Computed values

Calculations on Mg4ZnO5 (space group Immm) with PBE+D3 yield a cell volume V of 189.1 Å³ and a number of atoms in the cell of 20.

With r2SCAN+rVV10, we obtain for rock salt CsBr a cell volume V of 376.8 Å³ and a number of formula units Z of 4.

Calculations on Co4ZnAl3 (space group Im-3m, no. 229) with r²SCAN yield a volume of the unit cell of 180.5 Å³ and a number of atoms in the cell of 16.

Calculations on PtNi2In4 (space group R-3m, no. 166) with GGA-PBEsol yield a volume of the conventional unit cell (hexagonal axes, Z = 3) of 397.1 Å³.

Calculations on Ni7Rh3 (space group C2/m) with r²SCAN yield a volume of the unit cell (Z = 2) of 234.4 Å³.

Calculations on AgCuAl2 (space group P4mm) with EAM (force field) yield a unit cell volume of 62.54 Å³ and a number of atoms in the cell of 4.

With GGA-PBEsol, we obtain for TaNb3Ni8 (space group P3m1) a unit-cell volume of 149.7 Å³ and a number of formula units Z of 1.

Calculations on Tl2HgCd3Te5 (space group Pm, no. 6) with r2SCAN+rVV10 yield a unit cell volume of 749.1 Å³ and a number of atoms in the cell of 22.